DFT results

## Cl₇PuTl₄ in No. 12
r2SCAN+rVV10 shifted to the HSE06 gap results
principal index of refraction at λ = 589 nm with vibration direction 18° from c: 1.87
refractive index n along [010] at λ = 589 nm: 1.90
refractive index at 589 nm in a direction 31° from the a axis: 1.92

## K₂STe₂Zn₂ in No. 12
r2SCAN+rVV10 shifted to the HSE06 gap results
principal index of refraction at λ = 589 nm with vibration direction 20° from c: 2.44
refractive index at 589 nm in a direction 12° from the a axis: 2.47
refractive index n along [010] at λ = 589 nm: 2.63

## AgBr₄NaRb₂ in No. 74
r2SCAN+rVV10 shifted to the HSE06 gap results
refractive index for 589 nm light polarised parallel to the a-axis: 1.77
refractive index n along [010] at λ = 589 nm: 1.79
refractive index along the c axis at 589 nm: 1.78

## Eu₂I₂S in No. 166
r2SCAN+rVV10 shifted to the HSE06 gap results
n⊥c (λ = 589 nm): 1.88
refractive index along the c axis at 589 nm: 2.35

## AgF₆Na₂Ni in No. 14
r2SCAN+U shifted to the HSE06 gap results
refractive index at 589 nm for light polarized nearly perpendicular to the ab plane: 1.75
refractive index at 589 nm in a direction 5° from the a axis: 2.61
refractive index n along [010] at λ = 589 nm: 2.67

## CaBi2SnO6 in R3
r2SCAN shifted to the HSE06 gap+SOC results
n⊥c (λ = 589 nm): 2.38
refractive index along the c axis at 589 nm: 2.31

## Ba2ZnN2 in I4/mmm
r2SCAN shifted to the HSE06 gap results
n⊥c (λ = 589 nm): 2.57
refractive index along the c axis at 589 nm: 3.08

## Rb3PbCl5 in Pnma
r2SCAN shifted to the HSE06 gap+SOC results
refractive index for 589 nm light polarised parallel to the a-axis: 1.79
refractive index n along [010] at λ = 589 nm: 1.83
refractive index along the c axis at 589 nm: 1.82

## C₁₂H₁₄Cl₂I₄N₂Pb in No. 14
r2SCAN+rVV10 shifted to the HSE06 gap results
refractive index n along [010] at λ = 589 nm: 1.99
refractive index at 589 nm in a direction 36° from the a axis: 2.13
principal index of refraction at λ = 589 nm with vibration direction 46° from c: 2.19

## Am₄O₁₁Pa₂ in No. 5
r2SCAN shifted to the HSE06 gap results
principal index of refraction at λ = 589 nm with vibration direction 13° from c: 2.77
refractive index n along [010] at λ = 589 nm: 2.77
refractive index at 589 nm in a direction 31° from the a axis: 3.21

## CaVSeO6 in P-31c
r2SCAN shifted to the HSE06 gap results
n⊥c (λ = 589 nm): 2.22
refractive index along the c axis at 589 nm: 1.93

## stannite CuGaSe₄Zn₂ in No. 121
r2SCAN shifted to the HSE06 gap results
n⊥c (λ = 589 nm): 2.94
refractive index along the c axis at 589 nm: 2.86